Q: What does r2SCAN+U give for MnTiO3F (#9)?
A: The ΔEf is -2.83 eV/atom.